DFT results

Crystal	Symmetry	Theory	Remark	Energy of formation [eV/atom]
YMg₃Cu₃	P6₃/m	r2SCAN	-	-0.11
BaIrO3	Pm-3m	r2SCAN	-	-1.72
La₁₂Ir₅OsO₃₆	P-1	r2SCAN	-	-2.50
Be₂GeO₄	I-42d	PBE0	-	-2.32
HfAg	P4/nmm	RPA@r2SCAN	-	-0.09
SrRu₂O₆	P-31m	LDA	-	-1.76
LuIn₂Ga₂N₅	Imm2	PBEsol	-	-0.48
Sn₂GeSi	R3m	r2SCAN	-	0.13
Hf₄ZnGaN₂	P-6m2	BEEF-vdW	doubtful: it includes the strain energy of another functional's geometry	-1.00
NaGaSn	F-43m	r2SCAN+rVV10	-	-0.21
MoAu₃	P6₃/mmc	PET-OMat-S (machine-learned potential)	-	0.36
C₁₅H₂₄CrN₃	R3	r2SCAN+rVV10	-	0.05
CaZrB₄	P6/mmm	RPA@r2SCAN	-	-0.61
Ni₃In₂Sn	P6/mmm	r2SCAN	-	-0.21
Ta₃Nb₃Ru₂	Immm	r2SCAN	-	-0.27
Ca₄Mg₃Zn₈Os(CO₃)₁₆	R-3	HSEsol	-	-1.85
Ca₂NiSn₆	Amm2	r2SCAN	-	-0.37
CaPtGa6	P4/mmm	r2SCAN	-	-0.52
PdRhF₆	P2₁/c	r2SCAN	-	-1.62
CsK₂BSe₃	Pmmn	r2SCAN+rVV10	-	-1.05
Co₅B₂	C2/c	PBEsol	-	-0.23
CsNaCuAs	P2₁/m	r2SCAN+rVV10	-	-0.42
MgZn₃O₄	I4/mmm	LDA	-	-2.10
Mn₄Co₈GeSi₃	R-3m	r2SCAN	-	-0.43